- LiSr2Mg2AlN4 (P1, no. 1): r2SCAN meta-GGA bulk modulus B0 101 GPa